First-principles data

Formula	Space group	System	Method	Result
Cd3Ni4Fe	P4/mmm	-	r2SCAN	near-Fermi-level density of states (DOS, window half-width ≈ 0.2 eV) 0.517 states/eV per atom; spin polarization around the Fermi energy -28.46 %; largest atomic spin magnetic moment 3.179 μB
WMoSe3S	P-6m2	at 600 K	r²SCAN+rVV10	κ_L,a 33 W m⁻¹ K⁻¹; lattice thermal conductivity along [010] 33 W m⁻¹ K⁻¹; lattice thermal conductivity along [001] 0.81 W m⁻¹ K⁻¹
Ti3N	P6322	-	r2SCAN	ħω_p 1.9 eV; Fermi-surface rms of the electron group velocity 0.24 ×10⁶ m/s; logarithmic moment ω_ln of the Eliashberg function 23 meV; Allen–Dynes root-mean-square phonon frequency ω_2 30 meV; λ⟨ω²⟩ 230 meV²; phonon energy ħω where cumulative λ(ω) reaches λ/2 23 meV
cubic La2Hf2O7(110) deposited on rhombohedral LaAlO3(10-14)	-	-	r²SCAN+rVV10	ideal work of separation 1.04 J/m²; shortest interatomic distance across the interface 2.04 Å; interface dipole -0.67 eV
Pt12FeV3	P4/mmm	-	r2SCAN	average volume per atom 14.8 Å3/atom
CdZnSr4Si4O2S12	P-4	-	MACE-MPA-0 (machine-learned potential)	polycrystalline shear modulus in the Voigt-Reuss-Hill approximation 18.30 GPa; Hill Young's modulus E_H 47.86 GPa; elastic stiffness c11 73.79 GPa; elastic stiffness c12 33.19 GPa; elastic stiffness c13 22.94 GPa; elastic stiffness c33 68.58 GPa
D022 NbPd3	I4/mmm	-1.5% biaxial strain in the (110) plane, other dimensions held	r2SCAN	wavenumber of the lowest-lying optical phonon at the Brillouin zone centre (negative if imaginary) 158.3 cm-1
TiPd7	Fm-3m	-	HSE06	wavenumber of the lowest-lying optical phonon at the Brillouin zone centre (negative if imaginary) -67.73 cm-1